Task: estimate the r²SCAN result for Y3S2 (yttrium sulfide) (R-3c).
Answer: N(E_F) 0.51 per eV per atom

Q: What does r²SCAN give for Zr2B (zirconium boride) (C2/m)?
A: The N(E_F) is 0.40 per eV per atom.

Task: estimate the r²SCAN result for CmPN3 (P21).
Answer: N(E_F) 0.19 per eV per atom

Q: What does r²SCAN give for the Co-Ni-Au-Al compound CoNi2AuAl4 (R-3m)?
A: The N(E_F) is 0.26 per eV per atom.

Task: estimate the r²SCAN result for the Pd-Pt-Zn compound Pd14PtZn (P4/mmm).
Answer: N(E_F) 1.19 per eV per atom

Task: estimate the r²SCAN result for the Au-In compound Au4In (P2_1/c).
Answer: N(E_F) 0.27 per eV per atom

Q: What does r²SCAN give for the Ta-Cr-Fe compound Ta4Cr3Fe (Pmmm)?
A: The N(E_F) is 0.61 per eV per atom.

Task: estimate the r²SCAN result for the Ba-Y-Al compound BaY4Al5 (P4/mmm).
Answer: N(E_F) 0.45 per eV per atom

Q: What does r²SCAN give for the Sr-Hg-Pb compound SrHgPb (P6_3mc)?
A: The N(E_F) is 0.12 per eV per atom.

Task: estimate the r²SCAN result for the Sc-Mg compound Sc3Mg8 (R-3m).
Answer: N(E_F) 0.56 per eV per atom

Task: estimate the r²SCAN result for the Y-Ni-In compound YNiIn6 (P4/mmm).
Answer: N(E_F) 0.35 per eV per atom

Q: What does r²SCAN give for the V-Pd-Pt compound VPd2Pt9 (P4/mmm)?
A: The N(E_F) is 1.28 per eV per atom.

Task: estimate the r²SCAN result for InTi4S8 (indium titanium sulfide) (F-43m).
Answer: N(E_F) 0.13 per eV per atom

Q: What does r²SCAN give for PuOsB2 (plutonium osmium boride) (Pnma)?
A: The N(E_F) is 0.43 per eV per atom.

Task: estimate the r²SCAN result for Ni2RhPt (P4/mmm).
Answer: N(E_F) 1.09 per eV per atom

Task: estimate the r²SCAN result for YIr12B6 (yttrium iridium boride) (R-3m).
Answer: N(E_F) 0.69 per eV per atom

Q: What does r²SCAN give for IrCdAsO6 (P-31c)?
A: The N(E_F) is 0.17 per eV per atom.

Q: What does r2SCAN+rVV10 give for Ca8As5Se (I-4)?
A: The N(E_F) is 0.46 per eV per atom.

Q: What does r²SCAN give for the Ti-Rh-Pt compound Ti5RhPt4 (P4/mmm)?
A: The N(E_F) is 0.67 per eV per atom.

Q: What does r²SCAN give for the Ta-Nb-Ni compound TaNb3Ni2 (Fmm2)?
A: The N(E_F) is 1.11 per eV per atom.

Task: estimate the r²SCAN result for the Nb-Pd-Zn compound Nb2Pd9Zn (P4/mmm).
Answer: N(E_F) 0.22 per eV per atom

Task: estimate the r²SCAN result for Zr2CuSi2 (C2/m).
Answer: N(E_F) 0.42 per eV per atom

Task: estimate the r²SCAN result for V3AuN (vanadium gold nitride) (Cmmm).
Answer: N(E_F) 0.72 per eV per atom

Task: estimate the r2SCAN+rVV10 result for Ba4PI3 (Cmmm).
Answer: N(E_F) 0.40 per eV per atom